Calculated properties

Zr2PdGe in P4/mmm, No. 123 by DFT (PBEsol) → lowest zone-centre optic mode frequency (negative when imaginary) 96.25 1/cm
Fm-3m ZrN (100) on top of Pm-3m LaZn (100) by r2SCAN+rVV10 → work of separation per unit area 2.06 J m⁻², shortest interfacial contact distance 2.05 Å, work function of ZrN minus that of LaZn -1.85 eV
La3BiTe3 in R-3, No. 148 by r2SCAN+rVV10 → principal component of the electric field gradient at the lanthanum site -4.01 ×10²¹ V/m², (Vxx − Vyy)/Vzz at the La site 0.62, size of the La NMR quadrupolar coupling CQ 20.0 MHz, highest La NQR frequency 4.10 MHz, principal component of the electric field gradient at the bismuth site 2.94 ×10²¹ V/m², (Vxx − Vyy)/Vzz at the Bi site 0.00
Cd2Pb2BiAs3 in C2, No. 5 by DFT (r2SCAN) → calculated E_gap 0.00 eV
Fd-3m ZrMo2(110) on P63/mcm Hf5Si3(10-10) by r2SCAN+rVV10 → work of separation per unit area 5.56 J m⁻², shortest interfacial contact distance 2.45 Å, work function of ZrMo2 minus that of Hf5Si3 0.12 eV
RhPt2Bi4 in C2/m by DFT (r2SCAN) → shear modulus G 34.5 GPa, E 91.6 GPa, Poisson's coefficient ν 0.33, density ρ 13 g/cc, hydrostatic bulk modulus 87.9 GPa, A^U 0.68
LiMnO4·3H2O in P6_3mc, No. 186, conduction electrons by HSE06 + SOC (remark: The electrons are so heavy that they may hop rather than move in bands, which the calculation assumes) → Seebeck coefficient at 900 K and a carrier concentration of 1e+18 cm⁻³ -903 μV/K, Seebeck coefficient at 900 K and a carrier concentration of 1e+19 cm⁻³ -704 μV/K, Seebeck coefficient at 900 K and a carrier concentration of 1e+20 cm⁻³ -506 μV/K, Seebeck coefficient at 900 K and a carrier concentration of 1e+21 cm⁻³ -305 μV/K
CdZrF6 in Cmme, on the lattice of PbZrF6 by HSE06+BSE → binding energy of the first direct exciton 1.250 eV, lowest optically allowed excitonic transition energy 5.249 eV, strong-absorption edge at α = 10 × 10⁴ cm⁻¹ 5.149 eV, R at 589 nm 6.527 %, n at 589 nm 1.686
RaMgAsH in P3m1, No. 156 by hybrid DFT (HSE06) → lowest zone-centre optic mode frequency (negative when imaginary) 86.64 1/cm
Ca2CmTaO6 in Pc, No. 7 by DFT (r2SCAN) → effective density of states at the valence band edge at 300 K 5.2e+20 cm^-3, energy offset ΔE to the next same-spin valence band 0.00 eV, absolute energy difference between the majority- and minority-spin VBMs 0.69 eV
Fe3Ir3Co8 in Cmmm, No. 65, under uniaxial strain of -3% in the [010] direction by DFT (r2SCAN) → total magnetic moment per atom 1.86 μB per atom
BaZnBi2 in I4/mmm, No. 139 by r2SCAN + SOC (remark: The undoped crystal's own electrons and holes change the coefficient by 10 μV/K or more up to 10²⁰ per cm³ at 300 K, up to 10²¹ at 600 K and up to 10²¹ at 900 K, and the second set's often at heavier doping and lower temperature too. Those values, of which some even have their sign reversed, hang on the overlap, and on giving electrons and holes the same relaxation time. r2SCAN can close a real gap. HSE06 gives these bands no gap) → electrical conductivity per relaxation time σ/τ of the undoped material at 300 K 64 ×10¹⁸ per Ω m s, electrical conductivity per relaxation time σ/τ of the undoped material at 600 K 90 ×10¹⁸ per Ω m s, electrical conductivity per relaxation time σ/τ of the undoped material at 900 K 120 ×10¹⁸ per Ω m s
Ti2VAl in Fm-3m, No. 225 by DFT (r2SCAN) → density of electronic states at εF 0.54 per eV per atom
Rb2CoCl5 in P2/m, No. 10 by r2SCAN+U+rVV10 → average QTAIM charge of Rb 0.88 e, average QTAIM charge of Co 1.30 e, average QTAIM charge of Cl -0.61 e
TiNiPt2 in P4/mmm by DFT (r2SCAN) → Im ε_inter at ħω = 3 eV 29, Im ε_inter at ħω = 5 eV 7.5
TaNb2Si2 in P4/mbm, No. 127, neutral vacancy on the Nb sublattice (V_{Nb}), pure-element reservoirs, 30-atom supercell by TM (remark: doubtful: it includes the strain energy of another functional's geometry) → E_form 3.04 eV
LaYRh2In4 in C2/m, No. 12, pressure: 4.5 GPa by hybrid DFT (HSE06) → electronic density of states near the Fermi level (within about 0.4 eV) 0.379 states/eV per atom
FrHgF4 in C2/c, No. 15 by DFT (r2SCAN) → E_hull 0.0 meV per atom, density ρ 6.66 g/cc, energy of formation including the spin-orbit interaction -1.915 eV per atom
La2Ag2O2TeSe in P4mm, No. 99, Zr at the La position (Zr_{La}), 1b lattice site, (x, y, z) = (0.5, 0.5, 0.6), growth limit where this defect forms most easily by r2SCAN with HSE06 band edges → defect formation energy of the +1 charge state for EF at the valence band edge 0.29 eV, defect formation energy of the 0 charge state for EF at the valence band edge 2.06 eV, defect formation energy of the -1 charge state for EF at the valence band edge 4.17 eV
Ba3LaAu4 in P4/mmm by DFT (r2SCAN) → Au–Au nearest-neighbor distance 3.18 Å, La–Au nearest-neighbor distance 3.20 Å, Ba–Au nearest-neighbor distance 3.42 Å
Ti6CN in P-31c, No. 163 by DFT (r2SCAN) (remark: without LO-TO splitting) → highest phonon wavenumber at q = 0 (without LO–TO splitting) 606 1/cm
La2Rh4ZnSi3 in P-4m2, No. 115 by DFT (r2SCAN) → average QTAIM charge of La 1.59 e, average QTAIM charge of Rh -1.06 e, average QTAIM charge of Zn 0.23 e, average QTAIM charge of Si 0.27 e
cubic strontium ferrate(IV), under uniaxial strain of +4.5% in the [001] direction by DFT (r2SCAN) → electronic density of states near the Fermi level (within about 0.2 eV) 0.154 states/eV per atom, spin polarisation in the vicinity of the Fermi level 26.10 %, max. atomic spin moment ms 3.308 μB, strain energy 12.20 meV per atom, uniaxial stress (tension positive) 7.776 GPa; vs expt.: unstrained SrFeO3 (cubic perovskite, Pm-3m): ordered moment 2.7 μB (for Fe, spiral order, near-stoichiometric oxygen)
LaAu2O4 in C2/c, at 600 K by DFT (r2SCAN) → frequency below which phonons contribute 50% of κL 50 1/cm, frequency below which phonons contribute 90% of κL 111 1/cm